{"compound": "orthorhombic actinium palladium silicide Ac2Pd6Si", "space_group": "Pmmn, orthorhombic", "method": "DFT (LDA)", "volume of the conventional unit cell (18 atoms) [Å³]": 333.4}
{"compound": "cubic tin diselenide (SnSe2)", "space_group": "Pa-3, cubic", "method": "r2SCAN+rVV10", "volume of the conventional unit cell (12 atoms) [Å³]": 348.8, "volume per atom [Å³]": 29.07}
{"compound": "rhombohedral rubidium potassium gold arsenide Rb2KAu3As2", "space_group": "R-3m, rhombohedral", "method": "r2SCAN+rVV10", "volume of the conventional unit cell (hexagonal axes, 24 atoms) [Å³]": 690.5}
{"compound": "cubic intermetallic HfAu2Zn", "space_group": "Fm-3m, cubic", "method": "DFT (LDA)", "volume of the conventional unit cell (Z = 4) [Å³]": 263.8}